Computed values

compound  symmetry  method  opposite-spin valence band edge below the VBM [eV]  spin splitting between the conduction band edges [eV]
Li$_{2}$PaBr$_{6}$  P-31m  r²SCAN+rVV10  2.37  0.39
CrSO$_{4}$·5H$_{2}$O  P-1  r²SCAN+U+rVV10  3.25  0.33